DFT results

[r²SCAN+rVV10 with HSE06 band edges] monoclinic GeS (germanium(II) sulfide) [P21/m, no. 11], Li_Ge defect, Δμ at the growth limit of lowest defect ΔHf (remark: The perfect crystal gains by a distortion that a defect or a carrier set off in another calculation, so it is probably unstable at 0 K, and these numbers are for the undistorted form): E_f(q = +1, EF = E_VBM) = 1.26 eV, E_f(q = 0, EF = E_VBM) = 0.63 eV, E_f(q = -1, EF = E_VBM) = 0.64 eV
[r²SCAN + SOC] monoclinic CuGaTeSe [Cc, no. 9] (remark: The undoped crystal's own electrons and holes change the coefficient by 10 μV/K or more up to 10¹⁹ per cm³ at 900 K, and the second set's often at heavier doping and lower temperature too. Those values hang on the gap, and on giving electrons and holes the same relaxation time. r2SCAN usually makes a gap too narrow. HSE06 gives these bands a gap of 1.26 eV): Seebeck coefficient at zero doping and 300 K with 1/τ(E) ∝ DOS(E) = -1021 uV/K, Seebeck coefficient at zero doping and 600 K with 1/τ(E) ∝ DOS(E) = -512 uV/K, Seebeck coefficient at zero doping and 900 K with 1/τ(E) ∝ DOS(E) = -334 uV/K